First-principles data

Crystal  Symmetry  Theory  Result
K14Cd9Tl21  P-62m  r2SCAN  Tl 6p PDOS per atom integrated over occupied states 2.1; DOS-weighted average of E − EF over occupied Tl 6p states -2.24 eV
TiCuIn  Cmcm  r2SCAN  Ti 3d PDOS per atom integrated over occupied states 3.0; DOS-weighted average of E − EF over occupied Ti 3d states -1.63 eV; Cu 3d PDOS per atom integrated over occupied states 9.7; DOS-weighted average of E − EF over occupied Cu 3d states -3.65 eV; In 5s PDOS per atom integrated over occupied states 1.2; DOS-weighted average of E − EF over occupied In 5s states -6.62 eV
C12H8AgF6N6P  P-1  r2SCAN+rVV10  Ag 4d PDOS per atom integrated over occupied states 9.8; VBM-referenced center of mass of the occupied Ag 4d partial DOS -2.79 eV; C 2p PDOS per atom integrated over occupied states 2.4; VBM-referenced center of mass of the occupied C 2p partial DOS -5.95 eV; P 3p PDOS per atom integrated over occupied states 0.8; VBM-referenced center of mass of the occupied P 3p partial DOS -9.35 eV
BaCa2Bi2O7  I4/mmm  r2SCAN  Ba 5p PDOS per atom integrated over occupied states 5.9; DOS-weighted average of E − EF over occupied Ba 5p states -12.72 eV; Bi 6s PDOS per atom integrated over occupied states 1.4; DOS-weighted average of E − EF over occupied Bi 6s states -9.07 eV; Bi 6p PDOS per atom integrated over occupied states 1.2; DOS-weighted average of E − EF over occupied Bi 6p states -4.86 eV
ScHf2Ga2  P4/mbm  r2SCAN  Sc 3d PDOS per atom integrated over occupied states 1.7; DOS-weighted average of E − EF over occupied Sc 3d states -1.28 eV; Hf 5d PDOS per atom integrated over occupied states 3.0; DOS-weighted average of E − EF over occupied Hf 5d states -1.68 eV; Ga 4s PDOS per atom integrated over occupied states 1.1; DOS-weighted average of E − EF over occupied Ga 4s states -6.79 eV
CdZnSn2As4  I-4  r2SCAN+rVV10  Sn 5p PDOS per atom integrated over occupied states 2.2; As 4s PDOS per atom integrated over occupied states 1.7; VBM-referenced center of mass of the occupied As 4s partial DOS -10.84 eV; As 4p PDOS per atom integrated over occupied states 4.0; VBM-referenced center of mass of the occupied As 4p partial DOS -2.70 eV
BaPdCuSi  R3m  r2SCAN  Ba 5p PDOS per atom integrated over occupied states 6.0; DOS-weighted average of E − EF over occupied Ba 5p states -13.99 eV; Pd 4d PDOS per atom integrated over occupied states 9.4; DOS-weighted average of E − EF over occupied Pd 4d states -3.50 eV; Cu 3d PDOS per atom integrated over occupied states 9.8; DOS-weighted average of E − EF over occupied Cu 3d states -3.20 eV
LaPtCrO6  P-31c  r2SCAN  Cr 3d PDOS per atom integrated over occupied states 3.9; VBM-referenced center of mass of the occupied Cr 3d partial DOS -3.49 eV; O 2p PDOS per atom integrated over occupied states 4.8; VBM-referenced center of mass of the occupied O 2p partial DOS -3.48 eV
Li2TlLaO4  I-42m  r2SCAN  La 4f PDOS per atom integrated over occupied states 0.2; VBM-referenced center of mass of the occupied La 4f partial DOS -1.04 eV; O 2p PDOS per atom integrated over occupied states 5.0; VBM-referenced center of mass of the occupied O 2p partial DOS -1.22 eV
Ba5Si2N6  C2/m  r2SCAN  Ba 5p PDOS per atom integrated over occupied states 5.9; VBM-referenced center of mass of the occupied Ba 5p partial DOS -12.69 eV; Si 3p PDOS per atom integrated over occupied states 1.2; VBM-referenced center of mass of the occupied Si 3p partial DOS -3.69 eV; N 2p PDOS per atom integrated over occupied states 4.6; VBM-referenced center of mass of the occupied N 2p partial DOS -1.98 eV
Hf2PdZn3  P6/mmm  r2SCAN  Hf 5d PDOS per atom integrated over occupied states 3.4; DOS-weighted average of E − EF over occupied Hf 5d states -2.22 eV; Pd 4d PDOS per atom integrated over occupied states 9.3; DOS-weighted average of E − EF over occupied Pd 4d states -3.66 eV; Zn 3d PDOS per atom integrated over occupied states 9.9; DOS-weighted average of E − EF over occupied Zn 3d states -7.39 eV
MnFeIrAl  F-43m  r2SCAN  Mn 3d PDOS per atom integrated over occupied states 5.6; DOS-weighted average of E − EF over occupied Mn 3d states -2.77 eV; Fe 3d PDOS per atom integrated over occupied states 6.9; DOS-weighted average of E − EF over occupied Fe 3d states -2.11 eV; Ir 5d PDOS per atom integrated over occupied states 8.2; DOS-weighted average of E − EF over occupied Ir 5d states -3.51 eV
CuHPO3·2H2O  P212121  r2SCAN  Cu 3d PDOS per atom integrated over occupied states 9.2; VBM-referenced center of mass of the occupied Cu 3d partial DOS -1.82 eV; H 1s PDOS per atom integrated over occupied states 0.5; VBM-referenced center of mass of the occupied H 1s partial DOS -6.45 eV; P 3p PDOS per atom integrated over occupied states 1.5; VBM-referenced center of mass of the occupied P 3p partial DOS -5.97 eV
LaRhIn4  Cmcm  r2SCAN  La 5d PDOS per atom integrated over occupied states 2.2; DOS-weighted average of E − EF over occupied La 5d states -2.18 eV; La 4f PDOS per atom integrated over occupied states 0.1; DOS-weighted average of E − EF over occupied La 4f states -1.34 eV; Rh 4d PDOS per atom integrated over occupied states 8.5; DOS-weighted average of E − EF over occupied Rh 4d states -2.29 eV
BaTe4Cl6  P-1  r2SCAN+rVV10  Ba 5p PDOS per atom integrated over occupied states 6.0; VBM-referenced center of mass of the occupied Ba 5p partial DOS -12.00 eV; Te 5s PDOS per atom integrated over occupied states 1.9; VBM-referenced center of mass of the occupied Te 5s partial DOS -10.65 eV; Te 5p PDOS per atom integrated over occupied states 3.6; Cl 3p PDOS per atom integrated over occupied states 5.6
Cs2CdZnF6  Fm-3m  r2SCAN  Cs 5p PDOS per atom integrated over occupied states 5.9; VBM-referenced center of mass of the occupied Cs 5p partial DOS -4.85 eV; Cd 4d PDOS per atom integrated over occupied states 10; VBM-referenced center of mass of the occupied Cd 4d partial DOS -5.63 eV; Zn 3d PDOS per atom integrated over occupied states 10; VBM-referenced center of mass of the occupied Zn 3d partial DOS -3.04 eV